PBE run on thallium iron fluoride Tl3FeF6 [R-3] finished: unit cell volume (hexagonal axes, 30 atoms) = 582.9 Å³, volume per atom = 19.43 Å³
PBE run on barium zirconium tin oxide Ba3Zr2SnO9 [Cmmm] finished: unit cell volume (30 atoms) = 447.4 Å³
r2SCAN run on elpasolite Rb2NaYF6 [Fm-3m] finished: unit cell volume = 689.2 Å³, number of atoms in the cell = 40
r2SCAN run on Pt-Al compound Pt3Al2 [I4/mmm] finished: unit cell volume = 146.0 Å³, number of atoms in the cell = 10
r2SCAN run on Hf2N2O [I4/mmm] finished: unit cell volume = 171.5 Å³, number of formula units Z = 2, volume per atom = 17.15 Å³
MACE-MPA-0 (machine-learned potential) run on cobalt nickel silicide Co5NiSi6 [C2/m] finished: unit cell volume (24 atoms) = 253.0 Å³, volume per atom = 10.54 Å³
PBEsol run on strontium indium silicide Sr2In6Si [P-3m1] finished: unit cell volume (9 atoms) = 236.2 Å³, volume per atom = 26.24 Å³
N12 run on CdHg4SeTe4 [R3m] finished: unit cell volume (hexagonal axes) = 1023 Å³, number of formula units Z = 3